First-principles data

r2SCAN meta-GGA predicts that Al3 In1 Te4 (space group P63mc, no. 186) has a powder SHG coefficient of 5.07 pm/V, a largest nonlinear optical coefficient d with fundamental and second harmonic polarised in the same direction of 12.0 pm/V and a Miller's rule coefficient Δ of 0.019 pm/V.
r2SCAN meta-GGA predicts that As3 P1 Si2 Zn2 (space group C2, no. 5) has a powder SHG coefficient of 64.9 pm/V, a largest nonlinear optical coefficient d with fundamental and second harmonic polarised in the same direction of 92.2 pm/V and a Miller's rule coefficient Δ of 0.074 pm/V.